DFT results

Compound; Symmetry; Functional; Remark; Result
tetragonal FLa₃N₄Ru; I4/mcm, tetragonal; r2SCAN+rVV10; -; "unit cell volume (Z = 4) 537.1 Å³; volume per atom 14.92 Å³"
orthorhombic LiNiO₄Pa; Imma, orthorhombic; r2SCAN+U; -; "cell volume V 356.2 Å³; number of formula units Z 4"
cubic Fe₃NNi; Pm3̄m, cubic; DFT-PBE; -; volume of the conventional unit cell (Z = 1) 53.81 Å³
Tm5Al2O2; Imma; DFT-r2SCAN; -; "volume of the conventional unit cell 768.6 Å³; number of formula units Z 4"
cubic potassium trifluoroferrate(II); Pm3̄m, cubic; MACE-MPA-0 (machine-learned potential); not the ground state; "volume of the unit cell (Z = 1) 74.82 Å³; volume per atom 14.96 Å³"
rhombohedral Ni₂SiTeY₂; R3m, rhombohedral; PET-MAD-S 1.6 (machine-learned potential); -; "unit-cell volume (hexagonal axes) 358.6 Å³; number of atoms in the cell 18; volume per atom 19.92 Å³"
monoclinic B₂Ca₂MgO₆; C2/m, monoclinic; DFT-r2SCAN; -; conventional cell volume (Z = 2) 227.3 Å³
tetragonal GeInSbTe₄; I4̄m2, tetragonal; DFT-PBE; -; "unit cell volume 446.4 Å³; number of atoms in the cell 14"
Y2ReC2; Pnma; DFT-r2SCAN; -; "unit cell volume 332.6 Å³; number of formula units Z 4"
TaW3Cu2; Cmmm; PET-MAD-S 1.6 (machine-learned potential); -; unit cell volume (Z = 2) 179.1 Å³
Sr6SnO8; Fm-3m; DFT-PBEsol; -; "cell volume 1023 Å³; number of formula units Z 4"
SbGaN2; P-4m2; WC; -; "cell volume 58.45 Å³; number of atoms in the cell 4; volume per atom 14.61 Å³"